r²SCAN predicts that Ir3RhCa2P4 in P-4m2, #115 has an E above hull of 77 meV/atom, an atomization energy per atom of 5.42 eV/atom, a DOS at EF of 0.33 per eV per atom, a γ_band of 7.8 mJ/(mol K²), a crystallographic density Dx of 9.09 g cm⁻³ and a formation energy per atom including spin-orbit coupling of -0.962 eV/atom.

PBEsol+DMFT predicts that AlNi5S2 in I4/mmm, #139 has a Sommerfeld coefficient of 14.648 mJ/(mol K²).

r²SCAN predicts that potarite (PdHg) in P4/mmm has a constant-volume heat capacity (Cv, 50 K) of 27.6 J/(mol K), a constant-volume heat capacity (Cv, 100 K) of 42.0 J/(mol K), a constant-volume heat capacity (Cv, 200 K) of 47.8 J/(mol K), a constant-volume heat capacity (Cv, 298 K) of 48.8 J/(mol K), a constant-volume heat capacity (Cv, 600 K) of 49.6 J/(mol K) and a constant-volume heat capacity (Cv, 1000 K) of 49.8 J/(mol K).

PBEsol+DMFT gives the (10-10) AlNi2Nb surface in P63/mmc, #194 (10.4 Å thick layer) a Sommerfeld coefficient of 12.324 mJ/(mol K²).